Computed values

crystal & space group & method & result \\
\hline
α-PbO & P4/nmm, No. 129 & PBE+D3(BJ) & unit cell volume 81.28 Å³; number of formula units Z 2; volume per atom 20.32 Å³ \\
CdZnTe$_{2}$ & R$\bar{3}$m, No. 166 & PET-OMAD-S (machine-learned potential) & volume of the unit cell (hexagonal axes) 296.8 Å³; number of atoms in the cell 12 \\